According to r2SCAN, AlGe2N3 (Pca21) has a unit cell volume (72 atoms) of 918.7 Å³ and a volume per atom of 12.76 Å³.
At the SOGGA level, NbNiGe (niobium nickel germanide) (P4/nmm) shows a unit cell volume (Z = 2) of 83.50 Å³.
According to r²SCAN+rVV10, CaMg8Zn3Te12 (calcium magnesium zinc telluride) (P1) has a unit cell volume of 786.5 Å³ and a number of atoms in the cell of 24.
At the r2SCAN level, Ac2TiO5 (actinium titanium oxide) (P2_1/c) shows a unit cell volume of 541.4 Å³ and a number of atoms in the cell of 32.
At the r2SCAN level, CdLi4As2 (cadmium lithium arsenide) (R-3m) shows a unit cell volume (hexagonal axes) of 355.4 Å³ and a number of formula units Z of 3.
At the r2SCAN level, Ir2In2B (iridium indium boride) (Immm) shows a unit cell volume of 159.4 Å³ and a number of atoms in the cell of 10.
At the rev-vdW-DF2 level, PdS2Cl6 (P-1) shows a unit cell volume of 227.2 Å³ and a number of atoms in the cell of 9.
According to PET-OMAD-S+D3(BJ) (machine-learned potential), Ga3InSe3S (P3m1) has a unit cell volume of 185.4 Å³ and a number of atoms in the cell of 8.
According to PET-OMat-S (machine-learned potential), europium digermanide (EuGe2) (P6/mmm) has a unit cell volume of 72.78 Å³ and a number of atoms in the cell of 3.
At the MS2 level, CuBaTeF (P4/nmm) shows a unit cell volume (8 atoms) of 180.2 Å³.
According to PBE, LiFeF4 (Cmmm) (remark: not the ground state) has a unit cell volume (Z = 2) of 137.1 Å³.
At the PBE+D3(BJ) level, BiVSe4 (bismuth vanadium selenide) (Cmcm) shows a unit cell volume of 680.6 Å³ and a number of formula units Z of 4.